Simulation summary

r2SCAN predicts that B3 Ir2 Mg4 (space group C2/m) has a formation energy relative to the convex hull of 0.0 meV per atom, a crystal binding energy relative to isolated atoms of 4.81 eV per atom, a density of states at the Fermi level of 0.27 per eV per atom, a bare Sommerfeld coefficient of 5.76 mJ/(mol K²), a mass density of 6.66 g/cc and a formation enthalpy with spin-orbit coupling of -0.398 eV per atom.
r2SCAN+rVV10 predicts that P1 Te2 Y3 (space group C2/m) has a formation energy relative to the convex hull of 12 meV per atom, a crystal binding energy relative to isolated atoms of 5.34 eV per atom, a density of states at the Fermi level of 0.42 per eV per atom, a bare Sommerfeld coefficient of 5.94 mJ/(mol K²), a mass density of 5.71 g/cc and a formation enthalpy with spin-orbit coupling of -1.734 eV per atom.
r2SCAN predicts that Sn2 Sr1 (space group R-3m) has a formation energy relative to the convex hull of 0.0 meV per atom, a crystal binding energy relative to isolated atoms of 3.37 eV per atom, a density of states at the Fermi level of 0.13 per eV per atom, a bare Sommerfeld coefficient of 0.96 mJ/(mol K²), a mass density of 5.20 g/cc and a formation enthalpy with spin-orbit coupling of -0.602 eV per atom.
r2SCAN predicts that Co9 Cr2 Ni1 (space group P4/mmm) has a formation energy relative to the convex hull of 122 meV per atom, a crystal binding energy relative to isolated atoms of 4.40 eV per atom, a density of states at the Fermi level of 0.84 per eV per atom, a bare Sommerfeld coefficient of 23.8 mJ/(mol K²) and a mass density of 8.73 g/cc.
r2SCAN gives Ga1 Mg1 Rh4 Zn2 (space group P4/mmm) a formation energy relative to the convex hull of 3 meV per atom, a crystal binding energy relative to isolated atoms of 4.24 eV per atom, a density of states at the Fermi level of 0.37 per eV per atom, a bare Sommerfeld coefficient of 6.96 mJ/(mol K²) and a mass density of 9.69 g/cc.
r2SCAN gives Ba3Ga4Sn7 (space group C2/m) a formation energy relative to the convex hull of 96 meV per atom, a crystal binding energy relative to isolated atoms of 3.26 eV per atom, a density of states at the Fermi level of 0.33 per eV per atom, a bare Sommerfeld coefficient of 11.1 mJ/(mol K²), a mass density of 6.36 g/cc and a formation enthalpy with spin-orbit coupling of -0.384 eV per atom.
r2SCAN gives ordered In0.5Al0.5O (space group R-3m) a formation energy relative to the convex hull of 66 meV per atom, a crystal binding energy relative to isolated atoms of 5.31 eV per atom, a density of states at the Fermi level of 0.001 per eV per atom, a bare Sommerfeld coefficient of 0.006 mJ/(mol K²) and a mass density of 6.16 g/cc.
r2SCAN predicts that As2 La1 Zn2 (space group P-3m1) has a formation energy relative to the convex hull of 71 meV per atom, a crystal binding energy relative to isolated atoms of 3.33 eV per atom, a density of states at the Fermi level of 0.34 per eV per atom, a bare Sommerfeld coefficient of 3.95 mJ/(mol K²) and a mass density of 6.33 g/cc.